We ran r²SCAN on aluminium phosphate-34 (R3̄) and found that its total magnetic moment per formula unit is 0.00 μB. We ran DFT-LDA on AlZn₄Ti₅ (P4/mmm) and found that its total magnetic moment per formula unit is 0.00 μB. We ran r²SCAN on orthorhombic lithium gallium sulfide and found that its total magnetic moment per formula unit is 0.00 μB. When Zn2Mo3O8 (P63mc) is calculated with r²SCAN+U+rVV10, the total magnetic moment per formula unit is 0.00 μB. When Ta₃LiN₄ (Pmma) is calculated with r²SCAN, the total magnetic moment per formula unit is 0.00 μB. When Ni5Pd (P4/mmm) is calculated with BLYP (remark: another spin order may be lower), the total magnetic moment per formula unit is 3.51 μB. We ran HSE on wurtzite cadmium(II) oxide (P6₃mc) and found that its total magnetic moment per formula unit is 0.00 μB. When YRbCs₂F₆ (P1̄) is calculated with r²SCAN, the total magnetic moment per formula unit is 0.00 μB.